First-principles data

Fe4Rh15Ir in P4/mmm by r2SCAN -> Fe 3d partial density of states at the Fermi level per eV per Fe atom 0.46, Rh 4d partial density of states at the Fermi level per eV per Rh atom 0.86, Ir 5d partial density of states at the Fermi level per eV per Ir atom 1.17
Sc<sub>3</sub>Ir<sub>7</sub>P<sub>4</sub> in C2/m by r2SCAN -> Sc 3d partial density of states at the Fermi level per eV per Sc atom 0.38, Ir 5d partial density of states at the Fermi level per eV per Ir atom 0.34, P 3p partial density of states at the Fermi level per eV per P atom 0.16
Mg2IrAl in P63/mmc by r2SCAN -> Ir 5d partial density of states at the Fermi level per eV per Ir atom 0.53, Al 3p partial density of states at the Fermi level per eV per Al atom 0.89
TiSb in Cmcm by r2SCAN -> Ti 3d partial density of states at the Fermi level per eV per Ti atom 0.96, Sb 5s partial density of states at the Fermi level per eV per Sb atom 0.008, Sb 5p partial density of states at the Fermi level per eV per Sb atom 0.12